Simulation summary

Within r2SCAN+rVV10, BaPt$_2$BiSb in P2$_1$/m is found to have a Ba-5d N(E$_F$) per eV per Ba atom of 0.47, a Pt-5d N(E$_F$) per eV per Pt atom of 0.38, a Bi-6s N(E$_F$) per eV per Bi atom of 0.042, a Bi-6p N(E$_F$) per eV per Bi atom of 0.64, a Sb-5s N(E$_F$) per eV per Sb atom of 0.084 and a Sb-5p N(E$_F$) per eV per Sb atom of 0.41.

BaPbI in R$\bar{3}$m (+2% [11$\bar{2}$0] uniaxial strain) was studied in HSEsol, where its theoretical E$_{gap}$ equals 0.00 eV.

Within r2SCAN, a La$_3$SnO$_6$(0001) slab in R$\bar{3}$ (half a layer of Sn termination above 3 O) is found to have an energy of the lowest unoccupied surface state below the CBM of 0.25 eV and a directionally averaged tensile surface stress of 1.2 N/m.

LaYCu2O2Se2 in P4mm was studied in r2SCAN shifted to the HSE06 gap, where its theoretical blueshift of the absorption onset from the bandgap equals 0.06 eV, its direct-transition absorption onset at α = 10 × 10⁴ cm⁻¹ equals 3.27 eV, its direct absorption coefficient at 589 nm equals 0.00 per μm and its ideal PCE at 0.5 μm absorber thickness (direct transitions only) equals 13.3 %.